First-principles data

With r2SCAN+rVV10 with HSE06 band edges, we obtain for cubic CdTe(111)B covered by cubic Na$_2$S(111), coincidence cell 2 a valence-band offset (Na$_2$S minus CdTe) of -1.41 eV and a conduction-band offset (Na$_2$S minus CdTe) of 0.883 eV. Calculations on Cm$_4$Se$_7$S in P1 with HSE06 yield a calculated smallest direct band-gap energy E$_g$,dir of 1.57 eV and a calculated band gap with SOC of 0.53 eV. Calculations on AgMg2InTe4 in I-42m with r2SCAN+rVV10 yield an averaged Ag self-IFC of 48 N/m, an averaged Mg self-IFC of 80 N/m, an averaged In self-IFC of 118 N/m and an averaged Te self-IFC of 102 N/m. Calculations on Y$_6$Sb$_3$AsSe$_2$ in C2 with PET-OMat-S (machine-learned potential) yield a v$_t$ (polycrystal) of 2.588 km s⁻¹ and a Debye temperature from elastic constants of 284.8 K. Calculations on InSbO$_4$ (indium antimonate) in P2$_1$/c with HSE06 yield a calculated electronic band gap of 2.81 eV. With r2SCAN, we obtain for PdTcF6 in R-3 a depth of the opposite-spin VBM below the overall VBM of 0.60 eV and an opposite-spin CBM relative to the overall CBM of 0.83 eV. Calculations on a neutral Ti vacancy (next to 2 Ge, 3 Si and 10 Ti) in Ti10Ge3Si3 in Amm2 (32-atom cell, from the pure elements) with HSE06 (remark: doubtful: it includes the strain energy of another functional's geometry) yield a formation energy E$_f$ of 3.71 eV. With RPBE, we obtain for the (101) surface of LuOsAl in Pnma a non-dissociative N$_2$ adsorption energy with the RPBE functional of -0.85 eV. With HSE06, we obtain for GaCa$_3$As$_3$ in Pnma a calculated electronic band gap of 1.03 eV. With HSE06, we obtain for Ca$_2$SrBaSb$_2$O in I4mm a cell volume per atom of 29.3 Å³ per atom. Calculations on Ga$_2$CuTe$_4$ in Fmm2 with MACE-MPA-0 (machine-learned potential) yield a cell volume per atom of 30.3 Å³ per atom. With r2SCAN+rVV10 with HSE06 band edges, we obtain for La vacancy in BaLaAgSe2S in Cmcm (in the growth that favours it most) (remark: further charges may be stable) an E$_f$(q = +3, E$_F$ = E$_{VBM}$) of 1.85 eV, an E$_f$(q = +2, E$_F$ = E$_{VBM}$) of 2.06 eV, an E$_f$(q = +1, E$_F$ = E$_{VBM}$) of 2.25 eV, an E$_f$(q = -1, E$_F$ = E$_{VBM}$) of 3.00 eV, an E$_f$(q = -2, E$_F$ = E$_{VBM}$) of 4.04 eV and an E$_f$(q = -3, E$_F$ = E$_{VBM}$) of 5.30 eV. With r2SCAN+rVV10, we obtain for tetragonal Mo$_5$Si$_3$(100) on 4H SiC(10-10) a shortest interatomic distance across the interface of 1.97 Å and an interfacial dipole of -0.58 eV. Calculations on Hf$_2$CTe in P6$_3$/mmc with r2SCAN yield a product of resistivity and electron mean free path along the least favourable axis of 44.9 ×10⁻¹⁶ Ω m². Calculations on Au$_5$Ti in Cmmm with r2SCAN yield an enthalpy of formation of -0.18 eV per atom. With r2SCAN, we obtain for ZrSc$_3$B$_8$ in P6/mmm a volume-normalized absorption cross section of a small nanosphere in water (400–700 nm) of 12 μm²/μm³ and a volume-normalized absorption cross section of a small nanosphere in water (700–1350 nm) of 13 μm²/μm³.